Calculated properties

## cubic Al2CuS4 (Fd-3m)
r2SCAN meta-GGA results
unit cell volume (56 atoms): 970.5 Å³